We ran HSEsol on Sc$_{2}$SbSe (space group Pmmn) and found that its density of states within about 0.2 eV of the Fermi energy is 0.364 states/eV per atom. We ran HSE06 on Cd$_{5}$SnSeTe$_{5}$ (space group Cm) (on the lattice of SnGe5SeTe5) and found that its calculated energy band gap is 0.00 eV. We ran r2SCAN+rVV10 on a-AsSeS (atomic ratio As:Se:S = 5:51:44) (remark: a learned potential made the glass) and found that its harmonic specific heat at 500 K is 0.415 J/(g K) and its harmonic specific heat at 600 K is 0.419 J/(g K). When AgY$_{2}$Si$_{2}$ (space group P4/mbm) is calculated with r2SCAN, the stiffness matrix element C$_{11}$ is 121 GPa, the stiffness matrix element C$_{12}$ is 62.3 GPa, the stiffness matrix element C$_{13}$ is 66.8 GPa, the stiffness matrix element C$_{33}$ is 165 GPa, the stiffness matrix element C$_{44}$ is 79.5 GPa and the stiffness matrix element C$_{66}$ is 66.5 GPa. When Te vacancy in pyrite-type MgTe2 (space group Pa-3) (in the growth that favours it most) is calculated with r2SCAN+rVV10 with HSE06 band edges, the E$_{f}$(q = 0, E$_{F}$ = E$_{VBM}$) is 1.28 eV and the E$_{f}$(q = -2, E$_{F}$ = E$_{VBM}$) is 5.17 eV. We ran r2SCAN+rVV10 with HSE06 band edges on ZrSe$_{3}$/MoSi$_{2}$N$_{4}$ bilayer (remark: this method failed a lab check: barrier for holes) and found that its VBO (bottom layer relative to the top layer) is -0.199 eV. We ran HSE06 on electrons as charge carriers in TbTlSe$_{2}$ (space group R-3m) and found that its Seebeck coefficient S at T = 300 K and doping concentration 1e+18 cm⁻³ is -626 μV/K, its Seebeck coefficient S at T = 300 K and doping concentration 1e+19 cm⁻³ is -428 μV/K, its Seebeck coefficient S at T = 300 K and doping concentration 1e+20 cm⁻³ is -234 μV/K and its Seebeck coefficient S at T = 300 K and doping concentration 1e+21 cm⁻³ is -76 μV/K. When a H interstitial in diamond-cubic Ge (space group Fd-3m) is calculated with r2SCAN, the E(+/-) - E$_{VBM}$ is 0.28 eV.